Calculated properties

| Formula | Symmetry | Case | Functional | Remark | Result | experimental value |
|---|---|---|---|---|---|---|
| scandium aluminum silicide (ScAl$_2$Si) | No. 123 | Ga on the Al site, 1 out of 16 | DFT (r2SCAN) | - | D(E) averaged from about 0.4 eV below to about 0.4 eV above E$_F$ 0.372 states/eV per atom | - |
| titanium zinc gallium germanide (Ti$_{10}$Zn$_8$GaGe) | No. 139 | - | DFT (r2SCAN) | - | E$_{form}$ -0.28 eV per atom | - |
| lanthanum iridium oxide (La$_6$IrO$_{12}$) | No. 148 | 300 K | DFT (r2SCAN) | - | phonon frequency below which 50% of the heat is carried for a grain size of 100 nm 59 1/cm; phonon frequency below which 90% of the heat is carried for a grain size of 100 nm 153 1/cm | - |
| yttrium molybdenum germanide (YMoGe) | No. 129 | - | DFT (r2SCAN) | - | lowest optical phonon frequency at Γ (imaginary shown as negative) 100.4 1/cm | - |
| pentalithium aluminate | No. 61 | - | r²SCAN shifted to the HSE06 gap | - | n$_a$(589 nm) 1.62; refractive index for 589 nm light polarised parallel to the b-axis 1.61; refractive index n in the crystallographic c direction at λ = 589 nm 1.62 | - |
| FePd$_2$Au$_3$ intermetallic | No. 2 | - | DFT (r2SCAN) | - | d ln μ/d ln V of the magnetic moment μ 0.17; bulk modulus 163 GPa | - |
| Gd$_5$Ge$_3$C(10$\bar{1}$2) | No. 193 | - | DFT (r2SCAN) | - | surface formation energy 0.94 J/m^2 | - |
| SrSnO$_3$–Ba$_x$Sr$_{1-x}$ZrO$_3$ (x = 0.5) heterointerface on SrSnO$_3$(001) | - | - | a dielectric-dependent hybrid with spin–orbit coupling | - | VBM of SrSnO$_3$ relative to Ba$_{0.5}$Sr$_{0.5}$ZrO$_3$ -0.206 eV; computed energy gap of SrSnO$_3$ 4.28 eV; computed energy gap of Ba$_{0.5}$Sr$_{0.5}$ZrO$_3$ 5.59 eV | - |
| chromium boride (Cr$_5$B$_3$) | No. 140 | - | vdW-DF2 | - | a-axis length 5.510 angstrom; c 10.099 angstrom | a = 5.46 Å (Cr5B3 type) |
| Sr$_2$Pd$_3$CuZn$_4$ intermetallic | No. 115 | - | DFT (r2SCAN) | - | plasma frequency ω$_p$ 4.75 eV; root-mean-square Fermi velocity 6.85 ×10⁵ m/s; resistivity–mean free path product (ρλ) 15.8 ×10⁻¹⁶ Ω m²; lowest Drude plasma frequency 3.28 eV; maximum plasma energy ħω_p 5.34 eV; figure of merit ρλ along the optimal transport axis 13.0 ×10⁻¹⁶ Ω m² | - |
| Ti$_3$MoCuNi intermetallic | No. 139 | - | r²SCAN+rVV10 | doubtful: the cell and its end members may not have kept one structure | ΔH$_{mix}$ relative to Ti$_3$MoCu$_2$ (P4/mmm) and Ti$_3$MoNi$_2$ (P4/mmm) 2.732 meV/atom | - |
| CrGa$_4$ intermetallic | No. 166 | W on the Cr site, 1 out of 5 | DFT (LDA) | doubtful: it includes the strain energy of another functional's geometry | ΔE$_{sub}$ 0.70 eV | - |